Calculated properties

formula; space group; case; theory; result
ferrous selenide; #129; -; r2SCAN; net magnetization 0.00 μ_B/atom
niobium metal; -; at 10 gigapascals; RPBE; "D(E) averaged from about 0.2 eV below to about 0.2 eV above E_F 1.387 states/eV per atom; mean magnitude of the group velocity on the Fermi surface 6.056 10⁵ m/s"